First-principles data

compound; symmetry; method; remark; result
orthorhombic perovskite neodymium scandate; -; GGA-PBEsol; -; "unit cell volume 255.2 Å³; number of formula units Z 4"
Ta2VWC2; P3m1; r²SCAN; -; "unit cell volume (Z = 1) 76.36 Å³; volume per atom 12.73 Å³"
Ba2MnSnSe5; Cmc21; r2SCAN+rVV10; -; "unit cell volume 1032 Å³; number of formula units Z 4"
TaPd6Al; P4/mmm; r2SCAN-L; -; "unit cell volume 121.0 Å³; number of atoms in the cell 8"
rock-salt aluminum antimonide; -; LDA; -; unit cell volume (Z = 4) 181.0 Å³
ordered Sb2AsTe0.5Se1.5; Cm; rev-vdW-DF2; -; "unit cell volume 545.1 Å³; number of atoms in the cell 20"
ZrAgGa; Amm2; r²SCAN; -; "unit cell volume 109.6 Å³; number of atoms in the cell 6"
Na2PbHfCl8; P2/m; r2SCAN+rVV10; -; "unit cell volume 325.2 Å³; number of formula units Z 1; volume per atom 27.10 Å³"
Mn5B2P; I4/mcm; r²SCAN; -; "unit cell volume 317.8 Å³; number of formula units Z 4"
In3NAs2; I-4m2; r²SCAN; -; unit cell volume (Z = 2) 281.9 Å³
LiNiBr4; I-4; r²SCAN; not the ground state; "unit cell volume (Z = 2) 366.3 Å³; volume per atom 30.53 Å³"
C8H4As2; P2_1/c; r2SCAN+D3(BJ); -; unit cell volume (Z = 2) 413.3 Å³